MACE-MPA-0+D3(BJ) (machine-learned potential) predicts that InGaAsSb (Pmm2) (-4.5% uniaxial strain along [100], other dimensions held) has a lowest Γ-point phonon frequency excluding acoustic modes (imaginary reported as negative) of 28.39 cm^-1.